Computed values

| Compound | Space group | System | Method | Remark | Result |
|---|---|---|---|---|---|
| CaBi6V4O20 | P-1 | O vacancy, site 2i at 0.06 0.81 0.42 | r2SCAN with HSE06 band edges | further charges may be stable | no. of unpaired electrons for defect charge +2 0.00; no. of unpaired electrons for defect charge +1 1; no. of unpaired electrons for defect charge 0 0.00 |
| dibarium trisilicate | P2_1/c, No. 14 | K(Ba), atomic position 4e: 0.08, 0.23, 0.11 | r2SCAN with HSE06 band edges | further charges may be stable | no. of unpaired electrons for defect charge 0 1; no. of unpaired electrons for defect charge -1 0.00 |